| compound | space group | method | result |
|---|---|---|---|
| tetragonal TaFePt6 | P4/mmm | DFT (r2SCAN) | cell volume 121.3 Å³; number of atoms in the cell 8 |
| CdPb3Se4 | Pm-3m | PET-OMAD-S (machine-learned potential) | cell volume 216.1 Å³; number of formula units Z 1 |
| tetragonal W2Mo2SiGe7 | I4mm | DFT (r2SCAN) | unit-cell volume 356.2 Å³; number of formula units Z 2 |
| cubic In6LuScO2 | Fm-3m | MACE-MPA-0 (machine-learned potential) | cell volume (Z = 4) 548.7 Å³ |
| tetragonal ScRhIn2 | I4/mmm | DFT (r2SCAN) | volume of the unit cell 314.9 Å³; number of formula units Z 4 |
| skutterudite Co2Ge3S3 | - | DFT (r2SCAN) | unit cell volume (hexagonal axes, 96 atoms) 1536 Å³; volume per atom 16.00 Å³ |
| hexagonal MgY2SnO6 | P-6m2 | MACE-MPA-0 (machine-learned potential) | volume of the unit cell 138.2 Å³; number of formula units Z 1; volume per atom 13.82 Å³ |
| monoclinic LiCa2Y3S6 | C2/m | DFT (PBEsol) | unit cell volume (Z = 2) 496.4 Å³ |
| tetragonal Ti2Ir6B | P4/mmm | DFT (r2SCAN) | volume of the conventional unit cell (9 atoms) 124.3 Å³ |
| β-AgBiSe2 | - | HSEsol | unit-cell volume (hexagonal axes, 12 atoms) 287.0 Å³ |
| AsBi4P | Cm | r²SCAN+D3(BJ) | cell volume 371.6 Å³; number of atoms in the cell 12; volume per atom 30.96 Å³ |
| tetragonal Ba2HfNbO6 | P4/mmm | DFT (PBEsol) | cell volume 140.1 Å³; number of formula units Z 1; volume per atom 14.01 Å³ |
| rhombohedral TlIn2WO3F3 | R3 | PET-OMat-S (machine-learned potential) | cell volume (hexagonal axes, 30 atoms) 571.1 Å³ |
| cubic BaSrScSbO6 | F-43m | DFT-LDA | conventional cell volume 523.6 Å³; number of atoms in the cell 40 |
| orthorhombic HgZnSeTe | Pmn21 | SevenNet-l3i5 (machine-learned potential) | volume of the unit cell 238.1 Å³; number of formula units Z 2 |
| trigonal ZrCu2P2 | P-3m1 | DFT (r2SCAN) | unit cell volume 77.00 Å³; number of atoms in the cell 5 |
| monoclinic Rb3La2NpSe6 | C2/m | r²SCAN+rVV10 | cell volume V 794.4 Å³; number of atoms in the cell 24; volume per atom 33.10 Å³ |
| orthorhombic Al2InN3 | Immm | DFT (PBEsol) | unit-cell volume (Z = 2) 118.0 Å³; volume per atom 9.835 Å³ |
| triclinic BaLaTaVO6 | P1 | DFT (r2SCAN) | cell volume V 131.9 Å³; number of atoms in the cell 10 |
| Na | P63/mmc | PET-OMAD-S (machine-learned potential) | unit cell volume 72.84 Å³; number of atoms in the cell 2 |
| CuAgZnTiS4 | I-4 | DFT (r2SCAN) | volume of the conventional unit cell (Z = 2) 323.5 Å³ |
| tetragonal TaNbCo6 | P4/mmm | DFT (PBEsol) | unit cell volume (8 atoms) 92.17 Å³ |
| Cr5Ge3 | I4/mcm | revTPSS | cell volume 404.8 Å³; number of formula units Z 4 |
| nevskite (BiSe) | P-3m1 | r²SCAN+D4 | unit-cell volume (12 atoms) 364.3 Å³ |